Computed values

[r2SCAN meta-GGA] orthorhombic Mn3As in Cmcm: unit-cell volume = 237.8 Å³, number of atoms in the cell = 16
[SevenNet-0 (machine-learned potential)] MgSc2O4 in Cmce: unit cell volume = 333.2 Å³, number of atoms in the cell = 28
[r2SCAN meta-GGA] tetragonal MnCoRuAs in P4/nmm: conventional cell volume (8 atoms) = 101.6 Å³, volume per atom = 12.70 Å³
[PET-OMat-S (machine-learned potential)] monoclinic SrVAs2 in P21/c: unit cell volume = 437.6 Å³, number of atoms in the cell = 16, volume per atom = 27.35 Å³
[r²SCAN+rVV10] tetragonal ordered Sc2Al0.5In0.5Si2 in P4/m: unit cell volume = 179.0 Å³, number of atoms in the cell = 10
[EAM (force field)] rhombohedral WAl5 in R32 (remark: doubtful: it relaxed to a cell whose proportions differ from the given one's by over 8%): volume of the unit cell (hexagonal axes) = 306.7 Å³, number of atoms in the cell = 18
[DFT-LDA] cubic Pb2ScBiO6 in Fm-3m: unit cell volume = 541.3 Å³, number of atoms in the cell = 40
[DFT (PBEsol)] ScNiAlN in P4/nmm: conventional cell volume (8 atoms) = 101.2 Å³, volume per atom = 12.66 Å³
[r²SCAN+rVV10] Rb2OsBr4Cl2 in C2/m: unit-cell volume (18 atoms) = 535.1 Å³
[DFT (PBE)] CaLa2TiO6 in R-3: unit-cell volume (hexagonal axes, 30 atoms) = 418.0 Å³
[PET-OMat-S (machine-learned potential)] orthorhombic Sr2SnSb2 in Cmc21: unit-cell volume = 709.9 Å³, number of formula units Z = 4, volume per atom = 35.49 Å³
[r2SCAN meta-GGA] rhombohedral Ba9W7O27 in R-3m: unit cell volume (hexagonal axes, Z = 3) = 1791 Å³
[r2SCAN meta-GGA] rock-salt InSe in Fm-3m: volume of the conventional unit cell (Z = 4) = 201.3 Å³
[DFT (PBEsol)] CsCl-type RuAl: unit cell volume = 26.37 Å³, number of atoms in the cell = 2
[DFT (PBEsol)] tetragonal SnZn4Se5 in I-4: cell volume V (20 atoms) = 494.7 Å³
[PET-OMAD-S (machine-learned potential)] tetragonal Cd3Be2S3Te2 in I-4m2: cell volume (20 atoms) = 469.3 Å³
[PET-OMat-S (machine-learned potential)] monoclinic Zr3NiSi4 in Pm: volume of the unit cell (8 atoms) = 133.0 Å³, volume per atom = 16.63 Å³
[r2SCAN meta-GGA] NaCu2VO4 in I-42m: unit-cell volume (Z = 2) = 192.8 Å³
[r2SCAN meta-GGA] tetragonal FePd9Au2 in P4/mmm: cell volume V = 181.9 Å³, number of atoms in the cell = 12
[SevenNet-l3i5 (machine-learned potential)] hexagonal AgAl4 in P-6m2: unit cell volume = 167.2 Å³, number of atoms in the cell = 10
[DFT (PBEsol)] antifluorite Na2S in Fm-3m: cell volume (Z = 4) = 275.8 Å³
[rVV10] triclinic C16H16N2S4 in P-1: volume of the conventional unit cell = 401.6 Å³, number of atoms in the cell = 38, volume per atom = 10.57 Å³
[r²SCAN+U] triclinic SrNi2O4 in P-1: volume of the conventional unit cell = 168.0 Å³, number of formula units Z = 2
[r2SCAN meta-GGA] orthorhombic RhBi in Pnma: volume of the unit cell (Z = 4) = 168.0 Å³, volume per atom = 21.00 Å³
[SevenNet-0 (machine-learned potential)] Ga2PAs in P3m1: unit cell volume = 88.83 Å³, number of formula units Z = 1, volume per atom = 22.21 Å³
[r2SCAN meta-GGA] rhombohedral InCu2Sn4 in R-3m: unit cell volume (hexagonal axes, 21 atoms) = 482.7 Å³
[DFT (PBEsol)] tetragonal In2CdGeSe4 in I-42m: unit cell volume (Z = 2) = 406.7 Å³, volume per atom = 25.42 Å³
[r2SCAN meta-GGA] tetragonal Na2TlAsSe4 in I-42m: conventional cell volume = 467.9 Å³, number of atoms in the cell = 16
[r²SCAN+rVV10] CsCoO2 in P212121: unit cell volume (Z = 4) = 280.2 Å³, volume per atom = 17.51 Å³
[r²SCAN+rVV10] Fr2GeS3 in C2/m: unit cell volume = 838.3 Å³, number of atoms in the cell = 24
[r2SCAN meta-GGA] orthorhombic Ag2ZnSnS2Te2 in Fmm2: unit-cell volume (32 atoms) = 872.5 Å³
[r2SCAN meta-GGA] ordered Hf0.5Zr0.5O2 in P-4m2: unit-cell volume (6 atoms) = 66.62 Å³